DFT results

We ran DFT-r2SCAN on La2MgPd3Zn4 (No. 115) and found that its formation energy is -0.6 eV per atom.